Computed values

We ran r²SCAN on Sc6RhAg5 (No. 65) and found that its ε2^inter(3 eV) is 9.5 and its ε2^inter(5 eV) is 6.3.
We ran GGA-PBEsol on Mg4Zn3O7 (No. 160) and found that its heat of formation is -2.21 eV/atom.
We ran GGA-PBEsol on MoP (P-6m2) (+3.6% shear strain between [11-20] and [0001]) and found that its density of states within about 0.2 eV of the Fermi energy is 0.386 states/eV per atom, its average vF is 6.259 10⁵ m/s, its strain energy is 10.31 meV atom⁻¹ and its tangential stress is 6.523 GPa.
We ran GGA-PBEsol on ordered Y3Ru2Zn0.5Cd0.5 (No. 123) ((1+1) SL) and found that its heat of formation is -0.33 eV/atom.
We ran HSE on CaN2 (C2/c) and found that its max abs(m) in N atomic spheres is 0.28 μB.
We ran r²SCAN+rVV10 on the (110) surface of K2PdP2 (Cmcm) and found that its γ_surf is 0.38 J m-2.
When YCo2Ga3 (No. 63) is calculated with r²SCAN, the average Bader volume of Y is 16.0 Å^3, the average Bader volume of Co is 14.4 Å^3 and the average Bader volume of Ga is 16.3 Å^3.
We ran r²SCAN+rVV10 shifted to the HSE06 gap on Cs2KPaS4 (No. 10) and found that its refractive index at 589 nm for light polarized at 48° to a is 2.07, its refractive index along the b axis at 589 nm is 2.24 and its principal refractive index at 589 nm (axis inclined 31° to c) is 2.30.
We ran PET-MAD-S 1.6 (machine-learned potential) on CsAgSiF6 (No. 149) and found that its elastic stiffness coefficient c44 is 12.61 GPa, its polycrystalline Poisson's ratio ν (Hill average) is 0.384, its aggregate compressional wave velocity VP is 3.201 km/s, its polycrystalline shear wave velocity is 1.390 km/s and its Debye temperature derived from elastic moduli is 175.4 K.
When C7H5BrS2 (No. 4) is calculated with v2-sregTM, the calculated bandgap is 1.51 eV.
When Er3Os (Pnma) is calculated with r²SCAN, the C11 is 115 GPa, the C12 is 56.0 GPa, the C13 is 61.1 GPa, the C22 is 116 GPa, the C23 is 44.8 GPa and the C33 is 107 GPa.
When LiTa2Se4 (No. 51) is calculated with r²SCAN, the heat of formation is -1.09 eV/atom.
We ran r²SCAN on MoPd6Ga (P4/mmm) and found that its 4p orbital population per Ga atom (occupied states) is 2.0 and its occupied Ga 4p band center relative to the Fermi level is -4.13 eV.
We ran r²SCAN+U on AlVMoO7 (No. 62) and found that its heat of formation is -2.43 eV/atom.
When ordered Cs3In0.5Ga0.5Sb2 (No. 11) is calculated with r²SCAN, the density is 4.04 g/cc, the formation energy ΔEcp relative to the most competing phases is 15 meV atom⁻¹ and the cohesive energy is 2.21 eV/atom.
When V5WMo2 (Pbam) is calculated with r²SCAN, the optical reflectivity R at 450 nm is 58 %, the optical reflectivity R at 550 nm is 61 %, the optical reflectivity R at 633 nm is 63 % and the optical reflectivity R at 650 nm is 64 %.